PbZrO3 (PZO) (space group P2_1/c), conduction electrons / r²SCAN + SOC / Seebeck coefficient at 300 K (doping 1e+18 per cm³): -624 μV/K / Seebeck coefficient at 300 K (doping 1e+19 per cm³): -426 μV/K / Seebeck coefficient at 300 K (doping 1e+20 per cm³): -236 μV/K / Seebeck coefficient at 300 K (doping 1e+21 per cm³): -80 μV/K